First-principles data

TiGe2O6 in C2/c, vacant oxygen site, site 8f at 0.14 0.23 0.24, in the growth that favours it most | r2SCAN with HSE06 band edges | energy of formation for net charge +2 with the electron chemical potential at the VBM: -5.20 eV | energy of formation for net charge +1 with the electron chemical potential at the VBM: -1.29 eV | energy of formation for net charge 0 with the electron chemical potential at the VBM: 1.12 eV | energy of formation for net charge -1 with the electron chemical potential at the VBM: 5.36 eV
Ba4Zr3O10 in I4/mmm, oxygen self-interstitial, in the growth that favours it most | r2SCAN with HSE06 band edges (remark: further charges may be stable) | energy of formation for net charge 0 with the electron chemical potential at the VBM: 1.38 eV | energy of formation for net charge -1 with the electron chemical potential at the VBM: 4.19 eV | energy of formation for net charge -2 with the electron chemical potential at the VBM: 6.24 eV
MgNb2O6 in Pbcn, Pm on Mg's site, in the growth that favours it most | r2SCAN with HSE06 band edges (remark: further charges may be stable) | energy of formation for net charge +1 with the electron chemical potential at the VBM: -2.71 eV | energy of formation for net charge 0 with the electron chemical potential at the VBM: 1.64 eV
Ba2HfSe2S2 in I4/mmm, Nb on Hf's site, in the growth that favours it most | r2SCAN+rVV10 with HSE06 band edges (remark: further charges may be stable) | energy of formation for net charge +1 with the electron chemical potential at the VBM: -0.69 eV | energy of formation for net charge 0 with the electron chemical potential at the VBM: 0.17 eV | energy of formation for net charge -1 with the electron chemical potential at the VBM: 2.25 eV
La2ScAlO6 in P21/c, Si on Al's site, in the growth that favours it most | r2SCAN with HSE06 band edges (remark: further charges may be stable) | energy of formation for net charge +1 with the electron chemical potential at the VBM: -3.24 eV | energy of formation for net charge 0 with the electron chemical potential at the VBM: 1.79 eV
Ti2O(PO4)2 in P-1, sulfur at the oxygen position, site 2i at 0.13 0.78 0.98, in the growth that favours it most | r2SCAN with HSE06 band edges | energy of formation for net charge +2 with the electron chemical potential at the VBM: -2.60 eV | energy of formation for net charge +1 with the electron chemical potential at the VBM: -1.15 eV | energy of formation for net charge 0 with the electron chemical potential at the VBM: 0.62 eV
double perovskite La2ZnPtO6, vacant zinc site, in the growth that favours it most | r2SCAN with HSE06 band edges (remark: further charges may be stable) | energy of formation for net charge -1 with the electron chemical potential at the VBM: 3.02 eV | energy of formation for net charge -2 with the electron chemical potential at the VBM: 3.60 eV
BaLa2ZnS5 in I4/mcm, dysprosium at the lanthanum position, in the growth that favours it most | r2SCAN with HSE06 band edges | energy of formation for net charge +1 with the electron chemical potential at the VBM: 0.38 eV | energy of formation for net charge 0 with the electron chemical potential at the VBM: 0.51 eV
AgI3O8 in Pnc2, calcium at the silver position, site 2b at 0.5 0 0.03, in equilibrium with the phases into which the crystal would decompose | r2SCAN with HSE06 band edges (remark: further charges may be stable) | energy of formation for net charge +1 with the electron chemical potential at the VBM: -0.75 eV
Ba2Hf3O8 in C2/m, chlorine at the oxygen position, site 4i at 0.4 0 0.53, in the growth that favours it most | r2SCAN with HSE06 band edges (remark: further charges may be stable) | energy of formation for net charge +1 with the electron chemical potential at the VBM: -3.25 eV | energy of formation for net charge 0 with the electron chemical potential at the VBM: 1.65 eV | energy of formation for net charge -1 with the electron chemical potential at the VBM: 7.91 eV
Mg3SeS2 in Immm, interstitial hydrogen atom, in the growth that favours it most | r2SCAN with HSE06 band edges | energy of formation for net charge +1 with the electron chemical potential at the VBM: 0.50 eV | energy of formation for net charge -1 with the electron chemical potential at the VBM: 5.48 eV
Y3CuGeSe7 in P63, fluorine at the selenium position, site 6c at 0.11 0.26 0.45, in the growth that favours it most | r2SCAN with HSE06 band edges | energy of formation for net charge +1 with the electron chemical potential at the VBM: 0.55 eV